r2SCAN predicts that TiAg2Li2S4 (C222) has a volume per atom of 24.5 Å³ per atom.

HSE06+SOC gives hole transport in Cs2Al2O9As2 (P-1) (remark: The holes are so heavy that they may hop rather than move in bands, which the calculation assumes) a Seebeck coefficient S at T = 900 K and doping concentration 1e+18 cm⁻³ of 877 uV/K, a Seebeck coefficient S at T = 900 K and doping concentration 1e+19 cm⁻³ of 679 uV/K, a Seebeck coefficient S at T = 900 K and doping concentration 1e+20 cm⁻³ of 480 uV/K and a Seebeck coefficient S at T = 900 K and doping concentration 1e+21 cm⁻³ of 283 uV/K.

r2SCAN predicts that Zn6MgSc5 (Immm) (remark: metallic, and in good metals electrons carry most of the heat) has an electronic thermal conductivity κe at room temperature estimated using the Wiedemann-Franz law of 22 W/m-K, a bulk/shear modulus ratio of 1.65, a vl of 5.38 km/s, a sound velocity vT (shear mode) of 3.11 km/s, an average acoustic velocity of 3.45 km/s, a Debye temperature of 391 K and a minimal lattice thermal conductivity (k_min) of 0.93 W/m-K.

r2SCAN predicts that InRh3Mg2 (P4/mmm) has a rhodium 4d density of states at the Fermi energy per eV per rhodium atom of 0.51, an indium 5s density of states at the Fermi energy per eV per indium atom of 0.031 and an indium 5p density of states at the Fermi energy per eV per indium atom of 0.21.

r2SCAN gives IrZr3 (Cmcm) a resistivity × MFP, worst axis of 18.4 ×10⁻¹⁶ Ω m².

r2SCAN gives a neutral O vacancy in MgZn7O8 (Cm) (site 4b at 0.44 0.25 0.5, O-rich) a formation energy before relaxation of 4.52 eV and a change in total magnetic moment of 0.0 μB.

r2SCAN+rVV10 predicts that Y8GeBi3Te4 (R-3m) has a lightness in the CIE L*a*b* color space of 66, a colour parameter a* of -2, a color parameter b* of 3 and a CIELAB chroma of 4.

r2SCAN gives AuNi2La6 (Immm) a N(EF) of 0.84 per eV per atom.

r2SCAN gives IrPdCaO6 (P-31c) a mean Ir spin moment together with the spin it induces in its surroundings of 3 μB.

r2SCANh predicts that stibiocolumbite (NbSbO4) (remark: without LO-TO splitting) has a highest-frequency Γ mode without LO–TO splitting of 920 cm-1.

HSE06 gives La at the Sr position in double perovskite NbInSr2O6 (P2_1/c) (remark: further charges may be stable) a trap level Et − Ev (0/+) of 4.53 eV and a trap depth Ec − Et (0/+) of 0.75 eV.

r2SCAN+U predicts that Pu3CdRb4O12 (Im-3m) has a calculated band gap with SOC of 1.10 eV.